Rh(111)–Ga2O3(01−12) (corundum type) interface / r2SCAN+rVV10 with HSE06 band edges / n-type Schottky barrier: 1.72 eV
CsCl-type PrCd(110) on trigonal BeF2(01-11), fit 2 / r2SCAN+rVV10 with HSE06 band edges (remark: this method failed a lab check: a barrier's change between two metals on one substrate; 4f levels left out) / n-type Schottky barrier: 2.98 eV / p-type Schottky barrier: 8.09 eV